Calculated properties

We ran r²SCAN on NaTlSnF₆ (P312) and found that its energy above hull is 23 meV/atom, its cohesive energy is 3.98 eV/atom, its density is 4.59 g/cm³ and its formation energy with spin-orbit coupling is -2.653 eV/atom.
When GdY2SbO7 (Cmcm) is calculated with r²SCAN, the energy above hull is 0.0 meV/atom, the cohesive energy is 6.38 eV/atom, the density is 6.43 g/cm³ and the formation energy with spin-orbit coupling is -3.226 eV/atom.